Simulation summary

[SOGGA] tetragonal Ru2Ni [I4/mmm, No. 139]: direction-averaged ρλ = 4.867 10⁻¹⁶ Ω m², basal-plane resistivity scaling figure of merit (ρ0λ) = 4.157 10⁻¹⁶ Ω m², ρλ along the c-axis = 7.394 10⁻¹⁶ Ω m², Poisson's ratio νH in the Hill approximation = 0.269, aggregate compressional wave velocity VP = 6.632 km/s, shear sound speed (polycrystalline) = 3.728 km/s
[DFT-HSE06] LiZnNO4 [I-4]: computed Eg = 6.38 eV
[r²SCAN+U] rhombohedral MnHf(SO4)3 [R3c, No. 161]: lattice vibrational free energy at 50 K = 93 meV atom⁻¹, lattice vibrational free energy at 100 K = 91 meV atom⁻¹, lattice vibrational free energy at 200 K = 80 meV atom⁻¹, lattice vibrational free energy at 298 K = 63 meV atom⁻¹, lattice vibrational free energy at 600 K = -19 meV atom⁻¹, lattice vibrational free energy at 1000 K = -179 meV atom⁻¹
[DFT-r2SCAN] Sc4Zn2Al5 [P2/m]: unscreened plasma frequency = 3.73 eV, √⟨v_F²⟩ = 3.91 ×10⁵ m/s, interconnect figure of merit ρλ = 15.4 ×10⁻¹⁶ Ω m², ωp,min = 3.23 eV, ħω_p (max) = 4.43 eV, figure of merit ρλ along the optimal transport axis = 12.2 ×10⁻¹⁶ Ω m²
[r²SCAN+rVV10 with HSE06 band edges] CuAlTe2(110) on top of InP(110) (remark: this method missed its lab check): barrier height for electrons going from InP to CuAlTe2 = 1.14 eV
[r²SCAN+U] monoclinic CaLaFeTiO6 [Pc, No. 7], at 300 K: ω at 50% κph accumulation (100 nm grains) = 72 1/cm, ω at 90% κph accumulation (100 nm grains) = 306 1/cm
[DFT-r2SCAN] tetragonal Ba3W2N6 [I4/mmm, No. 139]: average volume per atom = 16.7 Å3/atom
[DFT-r2SCAN] tetragonal CaIrPtAl2 [P4/nmm, No. 129]: unscreened plasma energy of the conduction electrons = 4.59 eV, smallest eigenvalue of the unscreened plasma frequency tensor = 3.37 eV, lowest plasmon excitation energy = 14.84 eV, plasmonic FOM (−Re ε/Im ε) at 633 nm = 0.31, percentage of solar radiation absorbed by an opaque slab = 38 %, luminous transmittance of a 10 nm thick film = 24 %
[DFT-r2SCAN] Ba2PtSn3 [Pmm2]: mean ε2 over 800–2500 nm (interband only, no Drude term) = 21
[HSE06 with spin–orbit coupling] orthorhombic YbIn2Se4 [Cccm, No. 66], electrons: max. power factor/τ (T = 300 K) = 14 ×10¹⁰ W/(m K² s), max. power factor/τ (T = 600 K) = 31 ×10¹⁰ W/(m K² s), max. power factor/τ (T = 900 K) = 43 ×10¹⁰ W/(m K² s)
[SCAN] orthorhombic LiBa2SrGaP2H2S [Pmm2, No. 25]: heat of formation = -1.12 eV atom⁻¹
[DFT-PBEsol] Rb2NbBr2I4 [C2/m]: average volume per atom = 36.8 Å3/atom
[r²SCAN with spin–orbit coupling] orthorhombic Sr3SnSe4 [Pmm2, No. 25], holes (remark: The undoped crystal's own electrons and holes change the coefficient by 10 μV/K or more up to 10¹⁸ per cm³ at 900 K, and the second set's often at heavier doping and lower temperature too. Those values hang on the gap, and on giving electrons and holes the same relaxation time. r2SCAN usually makes a gap too narrow. HSE06 gives these bands a gap of 0.98 eV): absolute Seebeck coefficient S(T = 300 K) at doping level N = 1e+18 cm⁻³ = 407 uV/K, absolute Seebeck coefficient S(T = 300 K) at doping level N = 1e+19 cm⁻³ = 212 uV/K, absolute Seebeck coefficient S(T = 300 K) at doping level N = 1e+20 cm⁻³ = 67 uV/K
[vdW-DF3-opt2] monoclinic Cu2ZrS3 [P21/m, No. 11]: average volume per atom = 18.8 Å3/atom
[r²SCAN+rVV10] Na3La2YSe6 [C2/m]: per-atom electron population of the occupied La(5d) states = 1.8, per-atom electron population of the occupied La(4f) states = 0.2, band center ε_4f − E_VBM of occupied La states = -0.79 eV, per-atom electron population of the occupied Y(4d) states = 1.7, per-atom electron population of the occupied Se(4p) states = 4.9, band center ε_4p − E_VBM of occupied Se states = -1.33 eV
[DFT-r2SCAN] monoclinic Sr2Pd2Al3 [C2/m, No. 12]: volume-specific absorption cross-section σ_abs/V of a small sphere in H₂O (400–700 nm) = 26 μm²/μm³, volume-specific absorption cross-section σ_abs/V of a small sphere in H₂O (700–1350 nm) = 7.2 μm²/μm³